Simulation summary

crystal  symmetry  method  bulk/shear modulus ratio  longitudinal elastic wave velocity (vl) [km s⁻¹]  speed of sound (transverse waves) [km s⁻¹]  average speed of sound [km s⁻¹]  Debye temperature (ΘD) [K]  lower limit of lattice thermal conductivity [W m⁻¹ K⁻¹]
sodium zinc orthosilicate (Na2ZnSiO4)  Pna2_1, #33  r²SCAN  2.45  6.09  3.13  3.51  449  1.3